DFT results

r2SCAN meta-GGA predicts that C49 ZrSi₂ (at 3 GPa) has a lowest zone-centre optic mode frequency (negative when imaginary) of 162.6 1/cm.
r2SCAN meta-GGA gives InAu₂Mg₃ (P4/mmm) a lowest zone-centre optic mode frequency (negative when imaginary) of 50.78 1/cm.
PET-OMAD-S (machine-learned potential) predicts that NaIrS2 (P63/mmc) has a lowest zone-centre optic mode frequency (negative when imaginary) of 27.39 1/cm.
GGA-PBEsol gives Ga6PAs3Sb2 (P-4m2) a lowest zone-centre optic mode frequency (negative when imaginary) of 44.59 1/cm, a direction-averaged lattice contribution to the thermal conductivity at 300 K of 18.09 W/m-K, a lattice thermal conductivity κ⊥ (normal to c) at 300 K of 20.27 W/m-K, a κL along the c axis at 300 K of 13.74 W/m-K and a directionally averaged lattice thermal conductivity at 300 K without isotope scattering of 18.41 W/m-K.
optPBE-vdW gives InCuIrZr (F4̄3m) a lowest zone-centre optic mode frequency (negative when imaginary) of 86.17 1/cm.
r2SCAN meta-GGA predicts that InZnZrHf (I4/mmm) (at 15 GPa) has a lowest zone-centre optic mode frequency (negative when imaginary) of 76.16 1/cm.
DFT-LDA gives Pb₃Sn₂Si₃ (Cmm2) a lowest zone-centre optic mode frequency (negative when imaginary) of 25.64 1/cm.
r2SCAN meta-GGA gives Cr₃Ta₄ (P6/mmm) a lowest zone-centre optic mode frequency (negative when imaginary) of 111.4 1/cm.